Calculated properties

| compound | symmetry | method | result |
|---|---|---|---|
| Mo2S3Se | Pmc21 | HSE06+D3 | unit-cell volume (12 atoms) 219.3 Å³ |
| Ti4NbN5 | I4/m | r²SCAN | unit-cell volume (20 atoms) 194.8 Å³ |
| FeN2 | No. 58 | r²SCAN | unit-cell volume 48.24 Å³; number of atoms in the cell 6 |
| F6LiNbV | No. 102 | r²SCAN+rVV10 | unit-cell volume 205.7 Å³; number of formula units Z 2 |
| ClLuO4Sb2 | No. 123 | r²SCAN | unit-cell volume (Z = 1) 122.7 Å³; volume per atom 15.34 Å³ |
| F4Li3O2P | No. 40 | HSE | unit-cell volume 498.8 Å³; number of formula units Z 4 |
| AlBLi2Se4 | No. 82 | GGA-PBEsol | unit-cell volume 323.7 Å³; number of atoms in the cell 16 |
| S2Sn | No. 122 | LDA | unit-cell volume (12 atoms) 301.9 Å³ |
| GeRh3Zn2 | No. 164 | r²SCAN | unit-cell volume (6 atoms) 80.10 Å³ |
| hexagonal WSi2 | P6422 | LDA | unit-cell volume 118.7 Å³; number of atoms in the cell 9 |
| AgO3Te | No. 11 | HSE | unit-cell volume 280.6 Å³; number of formula units Z 4 |
| Rb4TiTe4 | I-42m | r²SCAN+rVV10 | unit-cell volume 972.2 Å³; number of formula units Z 2 |
| Cu3Ge2Ir4 | No. 164 | HISS | unit-cell volume (9 atoms) 117.4 Å³ |
| BaSrSF2 | Amm2 | r²SCAN | unit-cell volume (Z = 2) 231.3 Å³ |
| MnAu6Ag2 | C2/m | PET-OMat-S (machine-learned potential) | unit-cell volume (Z = 2) 315.9 Å³ |
| rock-salt ZnO | Fm-3m | GGA-PBEsol | unit-cell volume 77.60 Å³; number of atoms in the cell 8 |